Within r2SCAN+U, Fe1 O4 P1 (I-4, tetragonal) is found to have a cell volume of 199.2 Å³ and a number of formula units Z of 2.
Within r2SCAN+U, Cu5 Fe1 O13 Rh6 (P-6m2, hexagonal) is found to have a cell volume (Z = 1) of 291.0 Å³ and a volume per atom of 11.64 Å³.
CsLiBi2O6 (R32) was studied in SevenNet-0+D3(BJ) (machine-learned potential), where its cell volume (hexagonal axes, 30 atoms) equals 446.8 Å³.
Al1 Cr1 Ga2 Rh4 (P4/mmm, tetragonal) was studied in r2SCAN meta-GGA, where its cell volume (8 atoms) equals 108.0 Å³.